formula	symmetry	functional	unit cell volume [Å³]	number of formula units Z
Li2Y2Cu2P3	P-3m1	r2SCAN	148.8	1